First-principles data

| formula | space group | method | min. optical phonon freq. at Γ (imag. as negative) [cm-1] |
|---|---|---|---|
| CsNbO3 | R3m | HSE12 | 151.7 |